Simulation summary

Compound  Space group  System  Method  Remark  Result
CuAlGeS4  I-4  electrons  r²SCAN + SOC  -  Seebeck coefficient at 300 K (doping 1e+18 per cm³) -478 μV/K; Seebeck coefficient at 300 K (doping 1e+19 per cm³) -284 μV/K; Seebeck coefficient at 300 K (doping 1e+20 per cm³) -125 μV/K; Seebeck coefficient at 300 K (doping 1e+21 per cm³) -59 μV/K
Cu3In  Pmmn, no. 59  -  DFT (r2SCAN)  -  volume 13.8 Å³ per atom
Y10CdAg  I4/mmm  -  PET-MAD-S 1.6 (machine-learned potential)  -  shear modulus (Hill average) 21.26 GPa; Young's modulus (Hill average) 54.43 GPa; highest zone-centre vibration of the computed cell 148.2 cm⁻¹; energy of mixing from Y5Ag and Y5Cd in the P4/mmm structure -0.780 meV/atom; Poisson's ratio (Hill average) 0.280; longitudinal speed of sound in a polycrystal 3.722 km/s
CrRhAl2  Fm-3m, no. 225  -  DFT (r2SCAN)  -  unscreened plasma energy of free electrons 4.00 eV; lowest plasmon 19.03 eV; sunlight absorbed by an opaque piece 54 %; daylight through a 10 nm film 33 %; mean interband ε2 from 800 to 2500 nm 16
Sc4CSn2  I4/mmm, no. 139  Si(C) center, site fraction 1/5  r²SCAN+SOC  doubtful: it includes the strain energy of another functional's geometry  substitution energy 2.62 eV
LuBr3 (lutetium tribromide)  R-3, no. 148  -  r²SCAN+rVV10  -  electron density of states mass 6.7 m_e; effective density of conduction states at 300 K 4.3e+20 per cm³; distance to the next conduction band 0.04 eV; hole mass 1.4 m_e; hole density of states mass 2.2 m_e; effective density of valence states at 300 K 8e+19 per cm³
MAX-phase Ti2AlN (0001)/α-BiTaO4 (100) interface  -  -  r²SCAN+rVV10 with HSE06 band edges  this method failed a lab check: a barrier's change between two metals on one substrate  hole barrier 3.84 eV
TiPd2Au2  C2/m, no. 12  -  DFT (r2SCAN)  -  field gradient Vzz (Ti) 1.22 ×10²¹ V/m²; field gradient's asymmetry (Ti) 0.78; quadrupole coupling size (Ti) 7.29 MHz; highest NQR line (Ti) 1.46 MHz; field gradient Vzz (Pd) -4.82 ×10²¹ V/m²; field gradient's asymmetry (Pd) 0.75